Calculated properties

[HSE06] fluorite calcium difluoride, calcium–fluorine divacancy (VCa–VF) (remark: the host may rearrange around v_Ca–v_F(+2); a lower state of v_Ca–v_F(+2) may be missing): spin magnetic moment in the +2 charge state = 1 Bohr magnetons
[PBEsol] MgCd3Te4 (P-4m2), on the lattice of MgZn3Te4: mean nearest-neighbour distance = 2.662 Å, average nearest-neighbor distance at the 4-coordinate Cd site = 2.680 Å
[r2SCAN with HSE06 band edges] trigonal MgHgS2 (magnesium mercury sulfide) (P3m1), Fe-for-Mg substitution (FeMg): (+1/0) CTL above the VBM = 0.97 eV, (+1/0) CTL below the CBM = 0.75 eV
[r²SCAN] monoclinic As4Ba3H2O14 (C2/c): formation energy from the elements = -1.98 eV/atom